We ran SevenNet-0 (machine-learned potential) on RbPtO6Cl (space group P312) and found that its lowest zone-centre optic mode frequency (negative when imaginary) is 66.40 cm^-1.
When Zr2GaC (space group R-3m) is calculated with r²SCAN, the average Bader volume of Zr is 13.9 Å³, the average Bader volume of Ga is 25.0 Å³ and the average Bader volume of C is 14.6 Å³.
We ran HSE06 on Ca4ZrTi3Ge4O20 (space group P-1) and found that its theoretical Eg (with SOC) is 4.64 eV.
When Rb2CaZrSe4 (space group P2/m) is calculated with r²SCAN+rVV10 shifted to the HSE06 gap, the refractive index in the long-wavelength limit is 2.42, the high-frequency dielectric constant is 5.85, the real refractive index (589 nm) is 2.69, the long-wavelength refractive-index anisotropy is 0.202, the 589 nm birefringence is 0.328 and the energy at which direct absorption first reaches 1 per micrometre is 1.77 eV.
We ran r²SCAN+SOC on electron transport in CaAgP3O9 (space group P-1) and found that its peak relaxation-time-normalized power factor at room temperature is 3.2 ×10¹⁰ W/(m K² s), its peak relaxation-time-normalized power factor at 600 K is 8.6 ×10¹⁰ W/(m K² s) and its peak relaxation-time-normalized power factor at 900 K is 15 ×10¹⁰ W/(m K² s).
When ScPdSn4 (space group I4/mcm) is calculated with r²SCAN, the 3d-projected electron count per Sc site in the occupied bands is 1.9, the centre of gravity of the occupied Sc 3d states with respect to the Fermi energy is -1.84 eV, the 4d-projected electron count per Pd site in the occupied bands is 9.3, the centre of gravity of the occupied Pd 4d states with respect to the Fermi energy is -3.62 eV, the 5s-projected electron count per Sn site in the occupied bands is 1.5 and the centre of gravity of the occupied Sn 5s states with respect to the Fermi energy is -7.18 eV.
We ran PBEsol on In2BP3 (space group I-4m2) and found that its lowest zone-centre optic mode frequency (negative when imaginary) is 50.48 cm^-1, its mean κ_lat (T = 300 K) is 12.35 W/mK, its lattice contribution to the thermal conductivity normal to the c axis at room temperature is 13.86 W/mK and its average κL at room temperature (isotopically pure) is 12.41 W/mK.
We ran r²SCAN+U on Ca2CuTeO6 (space group P21/c) and found that its E_above_hull is 20 meV atom⁻¹, its mass density is 5.19 g/cc and its formation energy E_f calculated with spin–orbit coupling (SOC) is -2.114 eV per atom.
We ran r²SCAN on KCu4S3 (space group P4/mmm) and found that its phonon energy at 50% accumulation of the 77 K electrical resistivity is 7.2 meV.
When In2Te (space group P-3m1) is calculated with r²SCAN, the superconducting gap parameter Δ is 0.14 meV, the superconducting London penetration depth is 55 nm, the superconducting coherence length is 900 nm, the renormalized Sommerfeld coefficient γ0(1 + λep) is 3.2 mJ/(K² mol of formula units), the N(EF) for both spins is 0.29 per eV per atom and the ωp is 4.5 eV.
When Ca2RuSi2 (space group C2/m) is calculated with r²SCAN, the shear modulus is 45.0 GPa, the Young's modulus is 110 GPa, the Poisson's ratio is 0.22, the mass density is 3.80 g/cc, the K is 60.3 GPa and the universal anisotropic index is 0.95.
We ran r²SCAN on La2ZnIn8 (space group P4/mmm) (remark: metallic, and in good metals electrons carry most of the heat) and found that its bulk/shear modulus ratio is 2.41, its longitudinal elastic wave velocity (vl) is 3.38 km/s, its transverse sound velocity is 1.75 km/s, its Debye-averaged speed of sound is 1.96 km/s, its Debye temperature θD is 196 K and its κph,min is 0.43 W/mK.
When CaAu2F12 (space group C2) is calculated with r²SCAN+rVV10 and r²SCAN (remark: signs depend on the cell's orientation), the piezoelectric polarisation per unit strain, e14 is 0.05 C/m2, the piezoelectric polarisation per unit strain, e16 is 0.08 C/m2, the piezoelectric polarisation per unit strain, e21 is 0.10 C/m2, the piezoelectric polarisation per unit strain, e22 is -0.12 C/m2, the piezoelectric polarisation per unit strain, e23 is -0.02 C/m2 and the piezoelectric polarisation per unit strain, e25 is -0.07 C/m2.
When USI3 (space group Imma) is calculated with r²SCAN+rVV10, the E_above_hull is 92 meV atom⁻¹, the cohesion energy is 3.68 eV per atom, the mass density is 5.33 g/cc and the formation energy E_f calculated with spin–orbit coupling (SOC) is -1.014 eV per atom.
When Ti2MoAl (space group P4/mmm) is calculated with PBEsol, the Debye temperature (elastic) is 435.3 K.
When electron transport in Sr4Hf3O10 (space group I4/mmm) is calculated with HSE06+SOC, the peak relaxation-time-normalized power factor at room temperature is 4.5 ×10¹⁰ W/(m K² s), the peak relaxation-time-normalized power factor at 600 K is 15 ×10¹⁰ W/(m K² s) and the peak relaxation-time-normalized power factor at 900 K is 32 ×10¹⁰ W/(m K² s).